Simulation summary

Co2Se3 (P-31c)
functional: r2SCAN meta-GGA
convex hull distance ΔE_hull: 15 meV atom⁻¹
E_coh: 3.73 eV per atom
Fermi-level density of states: 0.28 per eV per atom
bare electronic specific heat coefficient γ: 3.35 mJ/(mol K²)
theoretical density: 6.81 g/cm^3

hexagonal Sn3Rh6LaSi (P-6m2, no. 187)
functional: r2SCAN meta-GGA
convex hull distance ΔE_hull: 0.0 meV atom⁻¹
E_coh: 5.36 eV per atom
Fermi-level density of states: 0.47 per eV per atom
bare electronic specific heat coefficient γ: 12.1 mJ/(mol K²)
theoretical density: 9.88 g/cm^3
formation energy E_f calculated with spin–orbit coupling (SOC): -0.716 eV per atom

orthorhombic PdSc6C4 (Cmcm, no. 63)
functional: r2SCAN meta-GGA
convex hull distance ΔE_hull: 61 meV atom⁻¹
E_coh: 5.96 eV per atom
Fermi-level density of states: 0.15 per eV per atom
bare electronic specific heat coefficient γ: 3.8 mJ/(mol K²)
theoretical density: 4.26 g/cm^3

MgCoSn (P4/nmm)
functional: r2SCAN meta-GGA
convex hull distance ΔE_hull: 85 meV atom⁻¹
E_coh: 3.28 eV per atom
Fermi-level density of states: 0.42 per eV per atom
bare electronic specific heat coefficient γ: 2.97 mJ/(mol K²)
theoretical density: 6.03 g/cm^3
formation energy E_f calculated with spin–orbit coupling (SOC): -0.045 eV per atom

Pd2RuSe2 (Ibam)
functional: r2SCAN meta-GGA
convex hull distance ΔE_hull: 57 meV atom⁻¹
E_coh: 4.18 eV per atom
Fermi-level density of states: 0.35 per eV per atom
bare electronic specific heat coefficient γ: 4.10 mJ/(mol K²)
theoretical density: 9.22 g/cm^3

BaCa2RuO5 (Immm)
functional: r2SCAN meta-GGA
convex hull distance ΔE_hull: 39 meV atom⁻¹
E_coh: 5.51 eV per atom
Fermi-level density of states: 0.10 per eV per atom
bare electronic specific heat coefficient γ: 2.07 mJ/(mol K²)
theoretical density: 5.29 g/cm^3

orthorhombic ZrY (Cmcm, no. 63)
functional: r2SCAN meta-GGA
convex hull distance ΔE_hull: 75 meV atom⁻¹
E_coh: 4.83 eV per atom
Fermi-level density of states: 1.01 per eV per atom
bare electronic specific heat coefficient γ: 4.74 mJ/(mol K²)
theoretical density: 5.36 g/cm^3

monoclinic Mo10Tl3O30 (C2/m, no. 12)
functional: r²SCAN+U
convex hull distance ΔE_hull: 16 meV atom⁻¹
Fermi-level density of states: 0.013 per eV per atom
bare electronic specific heat coefficient γ: 1.3 mJ/(mol K²)
theoretical density: 5.43 g/cm^3
formation energy E_f calculated with spin–orbit coupling (SOC): -1.834 eV per atom

La3Pt2B2N3 (I4/mmm)
functional: r2SCAN meta-GGA
convex hull distance ΔE_hull: 94 meV atom⁻¹
E_coh: 6.31 eV per atom
Fermi-level density of states: 0.22 per eV per atom
bare electronic specific heat coefficient γ: 5.2 mJ/(mol K²)
theoretical density: 9.44 g/cm^3
formation energy E_f calculated with spin–orbit coupling (SOC): -1.313 eV per atom

Pd4Zn2GaSn (P4/mmm)
functional: r2SCAN meta-GGA
convex hull distance ΔE_hull: 57 meV atom⁻¹
E_coh: 3.71 eV per atom
Fermi-level density of states: 0.37 per eV per atom
bare electronic specific heat coefficient γ: 6.96 mJ/(mol K²)
theoretical density: 10.27 g/cm^3
formation energy E_f calculated with spin–orbit coupling (SOC): -0.526 eV per atom

tetragonal CaBaF (P4/nmm, no. 129)
functional: r²SCAN+rVV10
convex hull distance ΔE_hull: 55 meV atom⁻¹
E_coh: 3.87 eV per atom
Fermi-level density of states: 0.27 per eV per atom
bare electronic specific heat coefficient γ: 1.95 mJ/(mol K²)
theoretical density: 3.17 g/cm^3

orthorhombic IrLa3S2 (Immm, no. 71)
functional: r²SCAN+rVV10
convex hull distance ΔE_hull: 31 meV atom⁻¹
E_coh: 6.27 eV per atom
Fermi-level density of states: 0.69 per eV per atom
bare electronic specific heat coefficient γ: 9.78 mJ/(mol K²)
theoretical density: 7.13 g/cm^3
formation energy E_f calculated with spin–orbit coupling (SOC): -1.854 eV per atom